H6 Na1 Os1 Sc1 in F-43m, No. 216 by PET-MAD-S 1.6 (machine-learned potential) → min. optical phonon freq. at Γ (imag. as negative) 178.4 cm⁻¹
MgCdTe2 in I-42d, at 300 K by r²SCAN+rVV10 → lattice contribution to the thermal conductivity 4.5 W/(m·K), lattice contribution to thermal conductivity in the isotopically pure limit 4.6 W/(m·K), lattice thermal conductivity at a crystallite size of 100 nm 1.9 W/(m·K), lattice contribution to the thermal diffusivity 3.9 mm²/s, constant-volume volumetric heat capacity ρc_v 1.17 MJ/(m³ K), anharmonic phonon linewidth as a percentage of phonon frequency (weighted by heat capacity) 1.4
B1 Mn3 Si1 in Pm-3m, No. 221 by DFT (r2SCAN) → theoretical energy gap 0.0 eV
In1 S1 Te1 Y1 in R3m, No. 160 by DFT (PBEsol) → incompressibility 34 GPa
S3 Te1 Zr2 in C2/m, No. 12 by r²SCAN+rVV10 → sulfur 3p band centre (filled states only, valence band top at zero) -3.60 eV
B0.8Zn0.2O1.4 on top of GaN by r²SCAN with hybrid band edges (remark: a learned potential made the glass; this method failed a lab check: barrier for electrons) → conduction band offset (CBO, B0.8Zn0.2O1.4 relative to GaN) 3.395 eV
Ba3PbMgUO9 in P4/nmm by DFT (r2SCAN) → volume 15 Å3/atom
B2 Fe5 Si1 in I4/mcm, No. 140 by DFT (r2SCAN) → worst-axis ρ_0λ 14.0 ×10⁻¹⁶ Ω m², current spin polarisation P 43 %
Cs3 La1 Np2 Te6 in C2/m, No. 12 by r²SCAN+rVV10 → number of electrons in occupied 5p states per Cs atom 6.0, cesium 5p band centre (filled states only, valence band top at zero) -8.98 eV, number of electrons in occupied 5d states per La atom 1.8, number of electrons in occupied 4f states per La atom 0.2, lanthanum 4f band centre (filled states only, valence band top at zero) -1.36 eV, number of electrons in occupied 6d states per Np atom 1.9
Fe2 S1 Te3 in Pm, No. 6 by DFT (r2SCAN) → elastic stiffness C46 9.4 GPa
CaF2 in Fm-3m, Na on Ca's site next to a vacancy of F by hybrid DFT (HSE06) → (1+/0) defect level above the top of the valence band 0.73 eV, (1+/0) defect level below the bottom of the conduction band 8.73 eV, (0/1-) defect level above the top of the valence band 8.32 eV, (0/1-) defect level below the bottom of the conduction band 1.13 eV, (1-/2-) defect level above the top of the valence band 9.25 eV, (1-/2-) defect level below the bottom of the conduction band 0.20 eV
Dy2 Mn1 Ni1 O6 in P2_1/c, No. 14 by hybrid DFT (HSE06) (remark: 4f levels left out) → theoretical minimum direct band gap 3.36 eV